Calculated properties

[DFT-PBEsol] KSr₂RuO₅(100) slab [Immm], 7.7 Å film (remark: not the ground state): surface IP = 2.81 eV
[DFT-r2SCAN] Sc₈Ni₃ [C2/m]: N(E_F) = 0.74 per eV per atom
[DFT-r2SCAN] RuIrO₄ [I4₁md]: average Bader volume of Ru = 10.8 Å^3, average Bader volume of Ir = 12.0 Å^3, average Bader volume of O = 10.1 Å^3
[r2SCAN with HSE06 band edges] BaIn₂O₄ [P2₁/c], V_{O} center, site 4e at 0.09 0.69 0.45: N_unpaired (q = +2) = 0.00, N_unpaired (q = +1) = 1, N_unpaired (q = 0) = 0.00
[r2SCAN+U] LuTiO3 [Pnma]: magnetic moment = 0.20 μB per atom
[DFT-r2SCAN] Ba₆Mg₁₁F₃₄ [P-1], at 300 K: median phonon mean free path for heat conduction = 25 nm, median heat-carrier speed = 2.6 km/s, median lifetime of the phonons responsible for heat conduction = 7.9 ps
[DFT-r2SCAN] SrIn₂Sn₃ [C2/c]: ratio of absorption cross-section to particle volume for a small sphere suspended in water at wavelengths of 400 to 700 nm = 10 μm²/μm³, ratio of absorption cross-section to particle volume for a small sphere suspended in water at wavelengths of 700 to 1350 nm = 2.7 μm²/μm³
[RPA+ on HSE06's orbitals] diamond-cubic C, diffusion of interstitial Hf, 1+ charge state, unpaired electrons: 1 (remark: In r2SCAN a form with the displaced host atom further from the guest, or the host further rearranged, lies up to 1.2 eV below the lowest compact form; The program warned of lost_moment): migration energy E_m for 3D transport = 2.55 eV